First-principles data

- VPdPt₂ (I4/mmm): r2SCAN unit cell volume 116.8 Å³, number of formula units Z 2, volume per atom 14.60 Å³
- Hf₂NbTe₂ (I4/mmm): r2SCAN+rVV10 unit cell volume (10 atoms) 240.1 Å³
- Tl₂AgInCl₆ (P3̄m1): PBE unit cell volume (10 atoms) 313.6 Å³
- A7 phosphorus (R3̄m): r2SCAN+rVV10 unit cell volume (hexagonal axes, 6 atoms) 94.84 Å³
- CaEuN₂ (C2/m): r2SCAN+rVV10 unit cell volume 263.2 Å³, number of atoms in the cell 16
- Rh₆AgIn₅ (Cmmm): r2SCAN volume of the conventional unit cell 390.0 Å³, number of formula units Z 2
- U2Fe2Sn (P4/mbm): PET-OMat-S (machine-learned potential) unit cell volume (Z = 2) 177.8 Å³
- WRhZn (P4/nmm): r2SCAN conventional cell volume (Z = 2) 85.98 Å³
- Ti₆CoCuRh₄ (I4/mmm): PET-OMat-S (machine-learned potential) cell volume (24 atoms) 350.7 Å³, volume per atom 14.61 Å³
- KBH₄ (potassium borohydride) (R3̄m): r2SCAN volume of the conventional unit cell (hexagonal axes) 430.2 Å³, number of atoms in the cell 36
- Cd₂Ga₂Sn₃ (P1): PET-OMAD-S (machine-learned potential) unit cell volume (7 atoms) 164.4 Å³
- Ba2Au7Ga (P-4m2): r2SCAN cell volume V 243.0 Å³, number of atoms in the cell 10
- CoAg₅ (Cmmm): PBEsol (remark: not the ground state) volume of the unit cell 189.1 Å³, number of atoms in the cell 12
- InBrCl₂ (P1): rVV10 cell volume V (8 atoms) 228.3 Å³, volume per atom 28.54 Å³
- LuPo (R-3m): PBEsol unit cell volume (hexagonal axes) 174.8 Å³, number of atoms in the cell 6, volume per atom 29.14 Å³
- Li₂MgGa (Fm3̄m): r2SCAN cell volume V (Z = 4) 261.9 Å³
- Ti₄GaC₂P (P6̄m2): HSE06 unit cell volume 103.6 Å³, number of atoms in the cell 8
- BaNiF₆ (barium hexafluoronickelate(IV)) (R3̄): PBEsol cell volume (hexagonal axes) 328.1 Å³, number of formula units Z 3
- HfCr₄C₅ (R3̄m): PET-OMat-S (machine-learned potential) cell volume V (hexagonal axes) 277.5 Å³, number of formula units Z 3, volume per atom 9.250 Å³
- YCuAl₃ (I4mm): r2SCAN unit cell volume 180.7 Å³, number of atoms in the cell 10
- Sc3Te2Se (R-3m): r2SCAN unit cell volume (hexagonal axes) 423.5 Å³, number of formula units Z 3
- Na₂NiFeO₄ (C2/m): r2SCAN+U unit-cell volume (Z = 2) 163.5 Å³
- LaMgZn2Ge2 (P-3m1): r2SCAN conventional cell volume 119.2 Å³, number of atoms in the cell 6, volume per atom 19.87 Å³
- Ba₂SO (P4/mmm): PBE+D3(BJ) cell volume V (Z = 1) 112.9 Å³, volume per atom 28.23 Å³
- VMo₂Rh₉ (P4/mmm): r2SCAN unit cell volume 166.2 Å³, number of formula units Z 1, volume per atom 13.85 Å³
- Ti₂SiCN₂ (P3m1): PET-OMat-S (machine-learned potential) volume of the conventional unit cell 55.59 Å³, number of formula units Z 1, volume per atom 9.265 Å³
- Ti₂SnS₅Se (P3m1): SCAN+rVV10 volume of the unit cell 190.5 Å³, number of formula units Z 1
- CsNiNp₂S₄ (Cmcm): r2SCAN unit cell volume (32 atoms) 797.4 Å³
- LiPt2Ga (Fm-3m): r2SCAN unit-cell volume (Z = 4) 216.0 Å³
- Hf3GeB4 (P-6m2): r2SCAN unit-cell volume (Z = 1) 96.72 Å³, volume per atom 12.09 Å³
- BaSbTe₂F (C2/m): optB88-vdW volume of the conventional unit cell (20 atoms) 651.8 Å³
- CsTlZrF₆ (P312): PET-MAD-S 1.6 (machine-learned potential) unit-cell volume 211.5 Å³, number of formula units Z 1